Calculated properties

SevenNet-l3i5 (machine-learned potential) run on orthorhombic NbLiO3 (space group Pnma, No. 62) finished: cell volume V (Z = 4) = 222.4 Å³
PET-MAD-S 1.6 (machine-learned potential) run on InGaPAs (space group R3m) finished: volume of the unit cell (hexagonal axes) = 291.3 Å³, number of formula units Z = 3
rVV10 run on monoclinic InSe2 (space group C2/m, No. 12) finished: cell volume V = 326.2 Å³, number of formula units Z = 4
PBE run on monoclinic In4AgNi3Co3Pd (space group Pm, No. 6) finished: cell volume = 204.8 Å³, number of formula units Z = 1, volume per atom = 17.06 Å³